formula	space group	system	functional	remark	result	expt.
YAu deposited on GaAs(100)	-	-	r2SCAN meta-GGA	-	γ_int -0.51 J/m²	-
monoclinic C13H17NO	P21, No. 4	-	r²SCAN+rVV10	-	formation enthalpy -0.17 eV per atom	-
tetragonal Mg4RbSb3	P4/mmm, No. 123	-	r²SCAN+rVV10	-	mean on-site interatomic force constant (IFC) for Rb 14 N/m; mean on-site interatomic force constant (IFC) for Mg 69 N/m; mean on-site interatomic force constant (IFC) for Sb 91 N/m	-
monoclinic In2KO2Tl	Cm, No. 8	under an applied pressure of 6 GPa	DFT (PBEsol)	-	electronic density of states near the Fermi level (within about 0.2 eV) 0.125 states/eV per atom	-
trigonal SbTe	P-3m1, No. 164	-	r²SCAN+rVV10	-	Sb 5s PDOS at EF (states/eV/Sb atom) 0.001; Sb 5p PDOS at EF (states/eV/Sb atom) 0.023; Te 5s PDOS at EF (states/eV/Te atom) 0.003; Te 5p PDOS at EF (states/eV/Te atom) 0.008	-
monoclinic HoK3O8P2	P21/m, No. 11	-	r2SCAN meta-GGA	-	√⟨u²⟩ per Cartesian component for K at 0 K 0.058 angstrom; √⟨u²⟩ per Cartesian component for Ho at 0 K 0.032 angstrom; √⟨u²⟩ per Cartesian component for P at 0 K 0.040 angstrom; √⟨u²⟩ per Cartesian component for O at 0 K 0.061 angstrom	-
hexagonal CoO (cobalt monoxide)	P63mc, No. 186	(10-10)-oriented surface, 4.7 Å slab	DFT (PBEsol)	not the ground state	work function 5.38 eV	CoO (Fm-3m): work function 4.6 eV (photoemission spectroscopy)
tetragonal Ag2MgSnTe4	I-4, No. 82	-	HSE06 + spin-orbit coupling	-	Seebeck coefficient S of the undoped material at 600 K -344 uV/K; Seebeck coefficient S of the undoped material at 900 K -168 uV/K	-
monoclinic As8O18Zr	C2/c, No. 15	-	r2SCAN meta-GGA	-	energy above the hull (EAH) 0.0 meV/atom; atomization energy per atom 4.50 eV per atom; ρ 4.36 g/cc	-
Pm-3m MgPd(110) on R-3m KPrO2(10-14)	-	-	r²SCAN+rVV10	this method failed a lab check: work of separation	interface separation energy 0.71 J/m²	-
orthorhombic BaCeCuSe3	Cmcm, No. 63	-	r²SCAN+rVV10	-	mean Ba Bader volume 27.1 Å^3; mean Ce Bader volume 20.5 Å^3; mean Cu Bader volume 15.2 Å^3; mean Se Bader volume 33.2 Å^3	-
Ca2PdAuN	P4/mmm	-	r2SCAN meta-GGA	-	nearest-neighbour bond length d(Pd–N) 1.99 angstrom; nearest-neighbour bond length d(Ca–N) 2.44 angstrom; nearest-neighbour bond length d(Ca–Au) 3.15 angstrom	-
tetragonal As3BiLa2Ni4	P-4m2, No. 115	-	r2SCAN meta-GGA	-	CIELAB lightness L* 74; colour parameter a* -4; colour coordinate b* 8; CIELAB chroma 8	-
cubic Co4S8Zn	F-43m, No. 216	-	r2SCAN meta-GGA	-	ε″ (interband, 3 eV) 8.6; ε″ (interband, 5 eV) 5.2	-
SbOF3	P-1	F vacancy, site 2i at 0.4 0.13 0.27, in equilibrium with the phases into which the crystal would decompose	r²SCAN+rVV10 with HSE06 band edges	-	formation energy for EF in the middle of the band gap 0.93 eV	-
monoclinic As3PSe2Y6	C2/m, No. 12	-	r2SCAN meta-GGA	-	EFG Vzz (P) -0.42 ×10²¹ V/m²; phosphorus electric field gradient (EFG) asymmetry parameter 0.75; EFG Vzz (Se) -1.12 ×10²¹ V/m²; selenium electric field gradient (EFG) asymmetry parameter 0.27	-
ilmenite-type zinc metasilicate	-	-	HSE06 hybrid DFT	-	calculated energy band gap 5.96 eV	-
tetragonal Ti3Zn	I4/mmm, No. 139	-	MS-PBEl	doubtful: it includes the strain energy of another functional's geometry	formation enthalpy -0.11 eV per atom	-
monoclinic Fe5Ga2Mn5	C2/m, No. 12	-	r2SCAN meta-GGA	-	nearest-neighbour bond length d(Mn–Ga) 2.54 angstrom; smallest iron–iron separation d_min 2.55 angstrom; smallest manganese–manganese separation d_min 2.59 angstrom; nearest-neighbour bond length d(Mn–Fe) 2.60 angstrom	-
Al5PNAsSb2	Cm	-	DFT (PBEsol)	-	average volume per atom 21.2 Å³ per atom	-
rhombohedral Bi2Li2Na2Sr	R-3m, No. 166	-	G₀W₀@r²SCAN (with r²SCAN's spin-orbit coupling added)	-	calculated G0W0+SOC direct band gap 1.03 eV; calculated G0W0+SOC direct–fundamental gap difference 0.02 eV	-
antiperovskite AlLa3N	-	-	r²SCAN+rVV10	-	Drude plasma frequency 3.37 eV; rms Fermi velocity ⟨v_F²⟩^(1/2) 5.00 ×10⁵ m/s; λ × ρ0 21.8 ×10⁻¹⁶ Ω m²	-
Ag5CuF8	I-4	-	r2SCAN meta-GGA	-	effective density of states in the valence band at 300 K 1.1e+20 cm^-3; splitting between the top valence band and the next same-spin band 0.23 eV; energy distance to the opposite-spin VBM 0.28 eV	-
zinc-blende Si0.5Ge0.5	F-43m, No. 216	complex of B replacing Ge and an interstitial F atom, atomically ordered alloy	r2SCAN meta-GGA	B_Ge–F_i(0) can rearrange into a lower defect; B_Ge–F_i can rearrange into a lower defect; F_i(+1) can rearrange into a lower defect; F_i can rearrange into a lower defect	binding energy of the complex (B_Ge^{-} + F_i^{+} → (B_Ge-F_i)^{0}, positive if bound) 0.65 eV	-
tetragonal Ca3In5Ni2	P4/mbm, No. 127	-	r2SCAN meta-GGA	-	average partial charge on calcium by Bader partitioning 1.34 e; average partial charge on nickel by Bader partitioning -0.72 e; average partial charge on indium by Bader partitioning -0.52 e	-
monoclinic C18H16ClNO	P21, No. 4	-	r²SCAN+rVV10	-	effective hole mass parallel to b 18 m_e	-
Sc2I3Br	C2/m	-	r²SCAN+rVV10	-	calculated energy band gap 0.22 eV	-
orthorhombic Ag2CoMg8	Immm, No. 71	-	r2SCAN meta-GGA	-	mean Mg Bader volume 8.4 Å^3; mean Co Bader volume 51.7 Å^3; mean Ag Bader volume 47.5 Å^3	-
tetragonal Ga6LaPd	P4/mmm, No. 123	-	r2SCAN meta-GGA	-	σ_abs/V for a small spherical nanoparticle in water at λ = 400–700 nm 12 μm²/μm³; σ_abs/V for a small spherical nanoparticle in water at λ = 700–1350 nm 5.1 μm²/μm³	-
monoclinic As4HfLa2Sc	P2/m, No. 10	-	r2SCAN meta-GGA	-	EFG Vzz (Sc) 0.40 ×10²¹ V/m²; scandium electric field gradient (EFG) asymmetry parameter 0.71; Sc quadrupolar coupling magnitude 2.14 MHz; maximum scandium nuclear quadrupole resonance (NQR) frequency 0.434 MHz; EFG Vzz (Hf) 2.82 ×10²¹ V/m²; hafnium electric field gradient (EFG) asymmetry parameter 0.79	-
triclinic Ag2F8GeK	P-1, No. 2	-	r2SCAN meta-GGA	-	energy above the hull (EAH) 65 meV/atom; atomization energy per atom 3.62 eV per atom; ρ 4.54 g/cc	-
trigonal AgCu2Ir3	P3m1, No. 156	(10-10) in-plane biaxial strain of +0.5%	r²SCAN-L	-	calculated energy band gap 0.00 eV	-